Re2Ga3Ge (space group P4mm, no. 99) by DFT (PBE) → unit cell volume (6 atoms) 89.10 Å³
SnPbHgO2Cl2 (space group Cm) by DFT (LDA) → unit cell volume (14 atoms) 275.0 Å³
Li2Te (space group P63/mmc, no. 194) by PET-OMAD-S (machine-learned potential) → unit cell volume 134.5 Å³, number of atoms in the cell 6, volume per atom 22.42 Å³
NaTlTe2 (space group P-4m2, no. 115) by PBEsol+D3(BJ) → unit cell volume (4 atoms) 148.9 Å³, volume per atom 37.23 Å³